* RbRhUS3 in Cmcm: DFT-r2SCAN plasma frequency ω$_{p}$ 1.49 eV, root-mean-square Fermi velocity 2.59 ×10⁵ m/s, product of electrical resistivity ρ and carrier mean free path λ 69.1 ×10⁻¹⁶ Ω m², lowest plasma frequency ω$_{p}$ 0.08 eV, maximum plasma frequency 2.54 eV, ρλ product along the best axis 23.8 ×10⁻¹⁶ Ω m²
* Mg$_{2}$Rh$_{3}$In in Cmmm: DFT-r2SCAN plasma frequency ω$_{p}$ 5.85 eV, root-mean-square Fermi velocity 7.31 ×10⁵ m/s, product of electrical resistivity ρ and carrier mean free path λ 10.8 ×10⁻¹⁶ Ω m², lowest plasma frequency ω$_{p}$ 5.63 eV, maximum plasma frequency 6.00 eV, ρλ product along the best axis 9.80 ×10⁻¹⁶ Ω m²
* Cu$_{8}$TeS$_{5}$ in F-43m: DFT-r2SCAN plasma frequency ω$_{p}$ 1.93 eV, root-mean-square Fermi velocity 3.19 ×10⁵ m/s, product of electrical resistivity ρ and carrier mean free path λ 46.9 ×10⁻¹⁶ Ω m²
* Pd$_{5}$Ga$_{2}$ in Pnma: DFT-r2SCAN plasma frequency ω$_{p}$ 3.00 eV, root-mean-square Fermi velocity 4.50 ×10⁵ m/s, product of electrical resistivity ρ and carrier mean free path λ 26.0 ×10⁻¹⁶ Ω m², lowest plasma frequency ω$_{p}$ 2.71 eV, maximum plasma frequency 3.16 eV, ρλ product along the best axis 23.8 ×10⁻¹⁶ Ω m²
* Ca$_{2}$Ag$_{12}$Al$_{5}$ in R-3m: DFT-r2SCAN plasma frequency ω$_{p}$ 4.06 eV, root-mean-square Fermi velocity 7.08 ×10⁵ m/s, product of electrical resistivity ρ and carrier mean free path λ 22.5 ×10⁻¹⁶ Ω m², lowest plasma frequency ω$_{p}$ 3.93 eV, maximum plasma frequency 4.31 eV, ρλ product along the best axis 21.0 ×10⁻¹⁶ Ω m²
* Li$_{2}$Rh in P6/mmm: DFT-r2SCAN plasma frequency ω$_{p}$ 6.15 eV, root-mean-square Fermi velocity 8.39 ×10⁵ m/s, product of electrical resistivity ρ and carrier mean free path λ 11.9 ×10⁻¹⁶ Ω m², lowest plasma frequency ω$_{p}$ 2.51 eV, maximum plasma frequency 10.05 eV, ρλ product along the best axis 4.52 ×10⁻¹⁶ Ω m²
* Ca$_{3}$CuZn$_{2}$ in Pnma: DFT-r2SCAN plasma frequency ω$_{p}$ 3.03 eV, root-mean-square Fermi velocity 3.72 ×10⁵ m/s, product of electrical resistivity ρ and carrier mean free path λ 22.1 ×10⁻¹⁶ Ω m², lowest plasma frequency ω$_{p}$ 2.34 eV, maximum plasma frequency 4.00 eV, ρλ product along the best axis 13.5 ×10⁻¹⁶ Ω m²
* ZrW$_{2}$Mn$_{9}$ in R-3m: DFT-r2SCAN plasma frequency ω$_{p}$ 1.49 eV, root-mean-square Fermi velocity 1.10 ×10⁵ m/s, product of electrical resistivity ρ and carrier mean free path λ 26.9 ×10⁻¹⁶ Ω m², lowest plasma frequency ω$_{p}$ 0.96 eV, maximum plasma frequency 1.69 eV, ρλ product along the best axis 21.4 ×10⁻¹⁶ Ω m²
* SrMg$_{9}$Pd$_{3}$ in C2/m: DFT-r2SCAN plasma frequency ω$_{p}$ 4.60 eV, root-mean-square Fermi velocity 6.31 ×10⁵ m/s, product of electrical resistivity ρ and carrier mean free path λ 16.2 ×10⁻¹⁶ Ω m², lowest plasma frequency ω$_{p}$ 4.04 eV, maximum plasma frequency 5.14 eV, ρλ product along the best axis 13.9 ×10⁻¹⁶ Ω m²
* YCu$_{9}$In$_{2}$ in R-3m: DFT-r2SCAN plasma frequency ω$_{p}$ 4.72 eV, root-mean-square Fermi velocity 5.56 ×10⁵ m/s, product of electrical resistivity ρ and carrier mean free path λ 13.5 ×10⁻¹⁶ Ω m², lowest plasma frequency ω$_{p}$ 4.45 eV, maximum plasma frequency 5.22 eV, ρλ product along the best axis 11.2 ×10⁻¹⁶ Ω m²
* BaRhIrZn in R3m: DFT-r2SCAN plasma frequency ω$_{p}$ 3.56 eV, root-mean-square Fermi velocity 3.85 ×10⁵ m/s, product of electrical resistivity ρ and carrier mean free path λ 20.0 ×10⁻¹⁶ Ω m², lowest plasma frequency ω$_{p}$ 1.84 eV, maximum plasma frequency 4.16 eV, ρλ product along the best axis 14.3 ×10⁻¹⁶ Ω m²
* HfMnRu$_{2}$ in Fm-3m: DFT-r2SCAN plasma frequency ω$_{p}$ 3.44 eV, root-mean-square Fermi velocity 3.37 ×10⁵ m/s, product of electrical resistivity ρ and carrier mean free path λ 15.0 ×10⁻¹⁶ Ω m²
* Zr$_{2}$Ta in Cm: DFT-r2SCAN plasma frequency ω$_{p}$ 3.50 eV, root-mean-square Fermi velocity 2.78 ×10⁵ m/s, product of electrical resistivity ρ and carrier mean free path λ 12.0 ×10⁻¹⁶ Ω m², lowest plasma frequency ω$_{p}$ 2.80 eV, maximum plasma frequency 4.46 eV, ρλ product along the best axis 8.07 ×10⁻¹⁶ Ω m²
* La$_{2}$PdSb$_{2}$ in P6$_{3}$mc: r2SCAN+rVV10 plasma frequency ω$_{p}$ 0.84 eV, root-mean-square Fermi velocity 2.64 ×10⁵ m/s, product of electrical resistivity ρ and carrier mean free path λ 218 ×10⁻¹⁶ Ω m², lowest plasma frequency ω$_{p}$ 0.51 eV, maximum plasma frequency 0.97 eV, ρλ product along the best axis 173 ×10⁻¹⁶ Ω m²
* Y$_{2}$NiPt$_{3}$Ga$_{4}$ in P-4m2: DFT-r2SCAN plasma frequency ω$_{p}$ 3.98 eV, root-mean-square Fermi velocity 4.39 ×10⁵ m/s, product of electrical resistivity ρ and carrier mean free path λ 14.9 ×10⁻¹⁶ Ω m², lowest plasma frequency ω$_{p}$ 2.58 eV, maximum plasma frequency 4.52 eV, ρλ product along the best axis 11.5 ×10⁻¹⁶ Ω m²
* ZnIn$_{6}$Sn$_{2}$ in C2/m: DFT-r2SCAN plasma frequency ω$_{p}$ 7.35 eV, root-mean-square Fermi velocity 11.1 ×10⁵ m/s, product of electrical resistivity ρ and carrier mean free path λ 10.7 ×10⁻¹⁶ Ω m², lowest plasma frequency ω$_{p}$ 6.62 eV, maximum plasma frequency 8.13 eV, ρλ product along the best axis 9.12 ×10⁻¹⁶ Ω m²